Formula, Symmetry, Theory, Remark, Result
Pd₇As₂Se₂, C2/m, r2SCAN, -, N(EF) 0.38 per eV per atom
Pt₂TaTi, P4/mmm, r2SCAN, -, maximum ρλ over the transport axes 10.3 ×10⁻¹⁶ Ω m²
PdMn, Cmmm, PET-OMat-S (machine-learned potential), not the ground state, frequency of the lowest Γ-point optical mode (negative values denote imaginary frequencies) 66.95 cm⁻¹
Au₂PdBa₈, C2/m, r2SCAN, -, maximum ρλ over the transport axes 56.0 ×10⁻¹⁶ Ω m²